According to r2SCAN, the iron palladium silicide Fe64PdSi63 (Pm-3m) (remark: the magnetic order is undecided) has a net magnetic moment μ of 0.00 Bohr magnetons per atom.

According to r²SCAN with HSE06 band edges, N on O's site in Mg2Ti3O8 (P63mc) (site 2b at 1/3 2/3 0.79, in the growth that favours it most) (remark: further charges may be stable) has a defect formation energy at mid-gap of 1.77 eV.